Al1 Cr2 Te4 (space group Fd3̄m)
functional: r²SCAN
max. atomic moment: 3.48 μ_B
magnetization: 0.42 T
magnitude of the spin polarisation P at the Fermi energy: 91 %
energy advantage of parallel spin alignment over the best alternative arrangement: 64 meV per magnetic atom

LiNi3AlO5 (space group C2/m)
functional: r2SCAN+U
max. atomic moment: 1.68 μ_B
magnetization: 0.00 T
energy advantage of parallel spin alignment over the best alternative arrangement: -65 meV per magnetic atom